Calculated properties

Within r²SCAN with HSE06 band edges, Nd on Ga's site in BaNdGaO4 (P212121) is found to have a ZPL position for hole capture by a center of charge -2 of 4.01 eV, a reorganisation energy λ for hole capture by a centre of charge -2 of 1.26 eV, an average phonon energy for hole capture in charge state -2 of 47 meV, a classical nonradiative hole-trapping barrier (defect charge -2 before capture) of 1.50 eV, an emission peak energy for radiative hole capture in charge state -2 of 2.75 eV and a free-to-bound emission linewidth at 300 K (hole capture in charge state -2) of 0.68 eV.